Calculated properties

| compound | space group | system | functional | remark | result |
|---|---|---|---|---|---|
| triclinic AlVO4 | P-1 | missing Al atom, site 2i at 0.46 0.38 0.71 | r2SCAN with HSE06 band edges | further charges may be stable | (-1/-2) double acceptor level above the valence band 2.05 eV; (-1/-2) double acceptor level below the conduction band 2.67 eV; (-2/-3) triple acceptor level above the valence band 2.23 eV; (-2/-3) triple acceptor level below the conduction band 2.49 eV |
| amorphous ZrO2 | - | interstitial Ti, mean over sites | DFT-r2SCAN | the same calculation in HSE06 failed its lab check; a learned potential made the glass | (+4/+3) transition level above the valence band 2.28 eV; (+3/+2) triple donor level above the valence band 2.98 eV; (+2/+1) double donor level above the valence band 3.45 eV; (+1/0) donor level above the valence band 3.65 eV; (+2/0) transition level above the valence band 3.55 eV |
| monoclinic Cd2P6O17 | P21/c | native Cd interstitial | DFT-HSE06 | further charges may be stable; By its imaginary polar vibration the perfect crystal would distort at 0 K, and these numbers are for the undistorted form | (+2/+1) double donor level above the valence band 4.11 eV; (+2/+1) double donor level below the conduction band 2.33 eV; (+1/0) donor level above the valence band 4.13 eV; (+1/0) donor level below the conduction band 2.32 eV |
| monoclinic Bi2(SeO3)3 | P21/c | H interstitial | DFT-HSE06 | - | (+1/-1) transition level above the valence band 3.07 eV; (+1/-1) transition level below the conduction band 1.71 eV |